AgK<sub>2</sub>Sb (Cmcm, No. 63), p-type carriers | HSE06 + SOC | maximum S²σ/τ at 300 K: 22 ×10¹⁰ W/(m K² s) | maximum S²σ/τ at 600 K: 35 ×10¹⁰ W/(m K² s) | maximum S²σ/τ at 900 K: 42 ×10¹⁰ W/(m K² s)
LiBaB3S6 (Cc), electrons | r²SCAN + SOC | maximum S²σ/τ at 300 K: 9.9 ×10¹⁰ W/(m K² s) | maximum S²σ/τ at 600 K: 10 ×10¹⁰ W/(m K² s) | maximum S²σ/τ at 900 K: 9.4 ×10¹⁰ W/(m K² s)
ordered In<sub>0.5</sub>Al<sub>0.5</sub>S (C2/c, No. 15), p-type carriers | HSE06 + SOC | maximum S²σ/τ at 300 K: 28 ×10¹⁰ W/(m K² s) | maximum S²σ/τ at 600 K: 58 ×10¹⁰ W/(m K² s) | maximum S²σ/τ at 900 K: 79 ×10¹⁰ W/(m K² s)
Ca<sub>2</sub>Na<sub>3</sub>O<sub>6</sub>Ta (Fddd, No. 70), conduction electrons | HSE06 + SOC | maximum S²σ/τ at 300 K: 8.4 ×10¹⁰ W/(m K² s) | maximum S²σ/τ at 600 K: 18 ×10¹⁰ W/(m K² s) | maximum S²σ/τ at 900 K: 23 ×10¹⁰ W/(m K² s)
Ag<sub>2</sub>HgS<sub>3</sub>SeSi (Cm, No. 8), conduction electrons | HSE06 + SOC | maximum S²σ/τ at 300 K: 1.8 ×10¹⁰ W/(m K² s) | maximum S²σ/τ at 600 K: 6.6 ×10¹⁰ W/(m K² s) | maximum S²σ/τ at 900 K: 17 ×10¹⁰ W/(m K² s)
zeolite Li-ABW (LiAlSiO<sub>4</sub>·H<sub>2</sub>O), conduction electrons | HSE06 + SOC | maximum S²σ/τ at 300 K: 3.0 ×10¹⁰ W/(m K² s) | maximum S²σ/τ at 600 K: 8.4 ×10¹⁰ W/(m K² s) | maximum S²σ/τ at 900 K: 15 ×10¹⁰ W/(m K² s)
stannite-type Ag<sub>2</sub>S<sub>4</sub>SnZn, conduction electrons | HSE06 + SOC | maximum S²σ/τ at 300 K: 1.7 ×10¹⁰ W/(m K² s) | maximum S²σ/τ at 600 K: 4.6 ×10¹⁰ W/(m K² s) | maximum S²σ/τ at 900 K: 8.3 ×10¹⁰ W/(m K² s)
OSZn<sub>2</sub> (I-42d, No. 122), p-type carriers | HSE06 + SOC | maximum S²σ/τ at 300 K: 9.2 ×10¹⁰ W/(m K² s) | maximum S²σ/τ at 600 K: 30 ×10¹⁰ W/(m K² s) | maximum S²σ/τ at 900 K: 53 ×10¹⁰ W/(m K² s)
Cu<sub>2</sub>Se<sub>4</sub>W (P-42m, No. 111), conduction electrons | r²SCAN + SOC (remark: The undoped crystal's own electrons and holes change the coefficient by 10 μV/K or more up to 10¹⁸ per cm³ at 900 K, and the second set's often at heavier doping and lower temperature too. Those values hang on the gap, and on giving electrons and holes the same relaxation time. r2SCAN usually makes a gap too narrow. HSE06 gives these bands a gap of 1.59 eV) | maximum S²σ/τ at 300 K: 8.3 ×10¹⁰ W/(m K² s) | maximum S²σ/τ at 600 K: 21 ×10¹⁰ W/(m K² s) | maximum S²σ/τ at 900 K: 32 ×10¹⁰ W/(m K² s)
Mg2InPN4 (Pmn21), holes | HSE06 + SOC | maximum S²σ/τ at 300 K: 15 ×10¹⁰ W/(m K² s) | maximum S²σ/τ at 600 K: 26 ×10¹⁰ W/(m K² s) | maximum S²σ/τ at 900 K: 36 ×10¹⁰ W/(m K² s)
Cl<sub>7</sub>Cs<sub>3</sub>Mg<sub>2</sub> (I4/mmm, No. 139), p-type carriers | r²SCAN + SOC (remark: The holes are so heavy that they may hop rather than move in bands, which the calculation assumes) | maximum S²σ/τ at 300 K: 18 ×10¹⁰ W/(m K² s) | maximum S²σ/τ at 600 K: 24 ×10¹⁰ W/(m K² s) | maximum S²σ/τ at 900 K: 27 ×10¹⁰ W/(m K² s)
zircon-type LuVO4 (I41/amd), electrons | HSE06 + SOC | maximum S²σ/τ at 300 K: 4.4 ×10¹⁰ W/(m K² s) | maximum S²σ/τ at 600 K: 12 ×10¹⁰ W/(m K² s) | maximum S²σ/τ at 900 K: 20 ×10¹⁰ W/(m K² s)
S<sub>4</sub>Y<sub>2</sub>Zn (Pnma, No. 62), conduction electrons | HSE06 + SOC | maximum S²σ/τ at 300 K: 12 ×10¹⁰ W/(m K² s)
paracelsian (Al<sub>2</sub>BaO<sub>8</sub>Si<sub>2</sub>), conduction electrons | HSE06 + SOC | maximum S²σ/τ at 300 K: 2.9 ×10¹⁰ W/(m K² s) | maximum S²σ/τ at 600 K: 7.9 ×10¹⁰ W/(m K² s) | maximum S²σ/τ at 900 K: 15 ×10¹⁰ W/(m K² s)
CaH<sub>4</sub>O<sub>8</sub>P<sub>2</sub> (P-1, No. 2), p-type carriers | r²SCAN + SOC (remark: The holes are so heavy that they may hop rather than move in bands, which the calculation assumes) | maximum S²σ/τ at 300 K: 8.2 ×10¹⁰ W/(m K² s) | maximum S²σ/τ at 600 K: 8.7 ×10¹⁰ W/(m K² s) | maximum S²σ/τ at 900 K: 8.1 ×10¹⁰ W/(m K² s)
CuSe<sub>3</sub>SrY (Cmcm, No. 63), p-type carriers | HSE06 + SOC | (PF/τ)_max (300 K, abs(S) ≥ 100 μV/K): 5.6 ×10¹⁰ W/(m K² s)
CuBe2GaS4 (I-42m), electrons | r²SCAN + SOC | (PF/τ)_max (300 K, abs(S) ≥ 100 μV/K): 5.7 ×10¹⁰ W/(m K² s) | (PF/τ)_max (600 K, abs(S) ≥ 100 μV/K): 34 ×10¹⁰ W/(m K² s)
Ruddlesden-Popper Ba<sub>2</sub>O<sub>4</sub>Zr (I4/mmm, No. 139), p-type carriers | r²SCAN + SOC | maximum S²σ/τ at 300 K: 24 ×10¹⁰ W/(m K² s) | maximum S²σ/τ at 600 K: 40 ×10¹⁰ W/(m K² s) | maximum S²σ/τ at 900 K: 44 ×10¹⁰ W/(m K² s)
SmCdGa (P-62m), electrons | HSE06 | maximum S²σ/τ at 300 K: 1.1 ×10¹⁰ W/(m K² s) | maximum S²σ/τ at 600 K: 5.2 ×10¹⁰ W/(m K² s) | maximum S²σ/τ at 900 K: 11 ×10¹⁰ W/(m K² s)
Bi<sub>2</sub>OS<sub>2</sub> (P4/nmm, No. 129), p-type carriers | HSE06 + SOC | maximum S²σ/τ at 300 K: 14 ×10¹⁰ W/(m K² s) | maximum S²σ/τ at 600 K: 25 ×10¹⁰ W/(m K² s) | maximum S²σ/τ at 900 K: 35 ×10¹⁰ W/(m K² s)
ZrTiO4 (I41/a), electrons | HSE06 + SOC | maximum S²σ/τ at 300 K: 22 ×10¹⁰ W/(m K² s) | maximum S²σ/τ at 600 K: 42 ×10¹⁰ W/(m K² s) | maximum S²σ/τ at 900 K: 49 ×10¹⁰ W/(m K² s)
CdO (F-43m), electrons | HSE06 + SOC | maximum S²σ/τ at 300 K: 1.5 ×10¹⁰ W/(m K² s) | maximum S²σ/τ at 600 K: 4.3 ×10¹⁰ W/(m K² s) | maximum S²σ/τ at 900 K: 7.8 ×10¹⁰ W/(m K² s)
Cu<sub>2</sub>LaO<sub>2</sub>Te<sub>2</sub>Y (P4mm, No. 99), p-type carriers | HSE06 + SOC | (PF/τ)_max (300 K, abs(S) ≥ 100 μV/K): 4.7 ×10¹⁰ W/(m K² s) | (PF/τ)_max (600 K, abs(S) ≥ 100 μV/K): 21 ×10¹⁰ W/(m K² s)
Ba<sub>3</sub>P<sub>6</sub>Si<sub>4</sub> (P2<sub>1</sub>/m, No. 11), p-type carriers | HSE06 + SOC | (PF/τ)_max (300 K, abs(S) ≥ 100 μV/K): 3.3 ×10¹⁰ W/(m K² s)